[r²SCAN with HSE06 band edges] MgPdPt₂O₆ (space group Cmmm), N_O defect, lattice site 8p, (x, y, z) = (0.21, 0.37, 0): transition level ε(0/+) measured from the VBM = 0.16 eV, transition level ε(0/+) measured down from the CBM = 2.01 eV, transition level ε(−/0) measured from the VBM = 1.18 eV, transition level ε(−/0) measured down from the CBM = 0.98 eV
[r²SCAN+rVV10 shifted to the HSE06 gap] Ba₂NpS₄ (space group Pbam): computed absorption edge offset above E_g = 0.11 eV, photon energy at which the direct absorption coefficient reaches 10 μm⁻¹ = 3.13 eV, direct-transition absorption coefficient α(589 nm) = 0.00 per μm, ideal solar cell efficiency η (thickness L = 0.5 μm, direct absorption) = 10.5 %
[PBEsol] CrBr₂ (space group P4₂/mnm), (001) facet, 3.7-Å-thick slab: specific surface energy = 0.25 J/m2
[r²SCAN+rVV10] IrIn₆Bi₂ (space group Amm2): bare plasma frequency ω_pl = 4.26 eV, root mean square (RMS) electron velocity on the Fermi surface = 6.45 ×10⁵ m/s, ρλ = 19.2 ×10⁻¹⁶ Ω m², ħω_p,min = 2.88 eV, maximum Drude plasma frequency = 5.25 eV, ρλ along the most favorable axis = 14.0 ×10⁻¹⁶ Ω m²
[r²SCAN+U] Na₂Sc₂MoO₆ (space group C2/m): 300 K effective density of valence-band states N_V = 5.7e+19 per cm³, separation of the two highest valence bands in the VBM spin channel = 0.29 eV, energy separation between the spin-up and spin-down valence-band maxima = 1.85 eV
[r²SCAN] Chevrel LiMo₆Se₈: ⟨q_Bader⟩(Li) = 0.92 e, ⟨q_Bader⟩(Mo) = 0.86 e, ⟨q_Bader⟩(Se) = -0.76 e
[r²SCAN+rVV10] tetragonal AlInP₂(100) [zincblende (110)]/rhombohedral LaCuO₂(01-12) interface: work of separation per unit area = 0.758 J/m2, closest atomic contact across the interface = 1.76 angstrom, interface dipole potential = 1.23 eV
[r²SCAN] RbCuF3 (space group I4/mcm): max. atomic moment = 0.72 μB, volume magnetization μ_0M = 0.00 T, energy advantage of parallel spin alignment over the best alternative arrangement = -59 meV per magnetic atom
[r²SCAN+U] KAg₂₃Ni₇AuF₄₈ (space group P-1): mean atomic volume = 13.7 Å^3/atom
[r²SCAN] Y₃Ru₂Cu (space group P4/mmm): width of the hyperbolic frequency range = 0.00 eV, avg. Im ε_inter for λ from 800 to 2500 nm = 35
[r²SCAN] beta-InSe (space group P63/mmc): Se rms displacement ⟨u²⟩^(1/2) per Cartesian component at 0 K = 4.5 pm, Se rms displacement ⟨u²⟩^(1/2) per Cartesian component at 300 K = 12.0 pm, In rms displacement ⟨u²⟩^(1/2) per Cartesian component at 0 K = 4.3 pm, In rms displacement ⟨u²⟩^(1/2) per Cartesian component at 300 K = 12.5 pm
[r²SCAN] SrPdGe (space group P2₁/c): shear modulus = 23.6 GPa, Young's modulus = 61.5 GPa, lateral contraction ratio ν = 0.30, crystallographic density D_x = 6.27 g/cm^3, K = 51.2 GPa, elastic anisotropy index Aᵁ = 0.70
[r²SCAN + spin-orbit coupling] hexagonal WC (remark: The undoped crystal's own electrons and holes change the coefficient by 10 μV/K or more up to 10²¹ per cm³ at 300 K, up to 10²¹ at 600 K and up to 10²¹ at 900 K, and the second set's often at heavier doping and lower temperature too. Those values hang on the overlap, and on giving electrons and holes the same relaxation time. r2SCAN can close a real gap. HSE06 gives these bands no gap): intrinsic Seebeck coefficient at 300 K with DOS scattering = 1 uV/K, intrinsic Seebeck coefficient at 600 K with DOS scattering = -2 uV/K, intrinsic Seebeck coefficient at 900 K with DOS scattering = -4 uV/K
[r²SCAN] GdNi₂GeSi (space group I4mm): magnetic moment per atom = 0.00 μB per atom
[HSE06] CuSnP (space group P-6m2): computed band gap with SOC = 0.00 eV
[r²SCAN and r²SCAN+rVV10] Ca(SCN)₂·4H₂O (space group P3₂21): highest polar LO phonon frequency = 3633 cm-1
[r²SCAN] YSc₆Se₈ (space group Fm-3m): ⟨q_Bader⟩(Y) = 1.81 e, ⟨q_Bader⟩(Sc) = 1.64 e, ⟨q_Bader⟩(Se) = -1.45 e
[r²SCAN+rVV10] BaIn₂As₂ (space group P2/m): ⟨q_Bader⟩(Ba) = 1.34 e, ⟨q_Bader⟩(In) = 0.53 e, ⟨q_Bader⟩(As) = -1.19 e
[r²SCAN] Ni5GeSb (space group P4/mmm): interband part of Im ε(ω) at a photon energy of 3 eV = 11, interband part of Im ε(ω) at a photon energy of 5 eV = 8.3
[r²SCAN] SrZrRh (space group P4/nmm): bare conduction-electron plasma energy E_p = 2.93 eV, minimum unscreened ħω_p over polarizations = 1.15 eV, lowest plasmon excitation energy = 11.36 eV, absorptance averaged over the solar spectrum in the opaque limit = 51 %, T_vis of a 10 nm film = 35 %, width of the hyperbolic frequency range = 0.17 eV
[PBE0] InGaZnO₄ (space group P2/m), Mg_Zn–V_In pair, ordered alloy phase (remark: Mg_Zn–v_In(-2) can rearrange into a lower defect; Mg_Zn–v_In(-3) can rearrange into a lower defect; Mg_Zn–v_In can rearrange into a lower defect): transition level ε(3−/2−) measured from the VBM = 1.91 eV
[r²SCAN] Y₂Ir₂Cu (space group Immm): superconducting pairing gap = 0.095 meV, London length λ_L = 60 nm, SC coherence length (ξ) = 680 nm, electronic heat capacity coefficient renormalised by electron-phonon coupling = 10 mJ/(K² mol of formula units), sum of the spin-up and spin-down DOS at the Fermi energy = 0.57 per eV per atom, free-carrier plasma frequency = 4.0 eV
[r²SCAN+rVV10] cubic LaSe(100)/monoclinic La₂SiO₅(010) interface: closest atomic contact across the interface = 2.42 angstrom, interface dipole potential = 0.62 eV
[r²SCAN] RhCu₂Zn (space group I-4m2): number of electrons in occupied 4d states per Rh atom = 8.8, normalized first moment of the occupied Rh 4d projected density of states about E_F = -2.16 eV, number of electrons in occupied 3d states per Cu atom = 9.8, normalized first moment of the occupied Cu 3d projected density of states about E_F = -2.81 eV, number of electrons in occupied 3d states per Zn atom = 10, normalized first moment of the occupied Zn 3d projected density of states about E_F = -7.22 eV